SrMn2O4 (I41/a, No. 88)
functional: r2SCAN+U+rVV10
total magnetic moment: 0.00 μB per formula unit

Lu2CN (R-3m)
functional: DFT-r2SCAN
remark: the magnetic order is undecided
total magnetic moment: 0.49 μB per formula unit

Ba2AsI (R-3m)
functional: r2SCAN+rVV10
total magnetic moment: 0.00 μB per formula unit

CaMn2Ge2 (Fmmm, No. 69)
functional: DFT (LDA)
remark: another spin order may be lower
total magnetic moment: 6.48 μB per formula unit

marcasite-type FeSe2 (Pnnm)
functional: OFR2
total magnetic moment: 0.00 μB per formula unit

LaMnSi2 (Cmcm)
functional: DFT-r2SCAN
total magnetic moment: 0.00 μB per formula unit

Mg4NiPt15 (P4/mmm)
functional: DFT-r2SCAN
total magnetic moment: 0.00 μB per formula unit

Tl2CuPu3O12 (C2/m, No. 12)
functional: DFT-r2SCAN
total magnetic moment: 0.00 μB per formula unit